At the BEEF-vdW against the same mixture relaxed again level, Zr₂NiSi₄SbTe (Cmmm, no. 65) (compare: mixture) shows a ΔE vs. competing-phase mixture (BEEF-vdW) of 42 meV/atom.